Compound; Space group; System; Method; Result
Fe2MoAl; Fm-3m, No. 225; (110) surface, Fe2MoAl termination above Fe2MoAl; r²SCAN; "outward displacement of the outermost Fe atoms relative to the slab centre 0.03 Å; outward displacement of the outermost Al atoms relative to the slab centre 0.05 Å; outward displacement of the outermost Mo atoms relative to the slab centre -0.12 Å"
EuAgP; P6_3/mmc, No. 194; (10-10) surface, a half-occupied layer of Eu termination above AgP; r²SCAN; outward displacement of the outermost Eu atoms relative to the slab centre -0.35 Å
Ba2NiWO6; Fm-3m; (110) surface, ending in 2 O over Ba2NiWO2; r2SCAN+U; outward displacement of the outermost O atoms relative to the slab centre -0.09 Å
Ca5GeSe6; C2/m; (131) surface, ending in Ca5GeSe6 over Ca5GeSe6; r2SCAN+rVV10; "outward displacement of the outermost Se atoms relative to the slab centre 0.02 Å; outward displacement of the outermost Ca atoms relative to the slab centre -0.07 Å; outward displacement of the outermost Ge atoms relative to the slab centre -0.20 Å"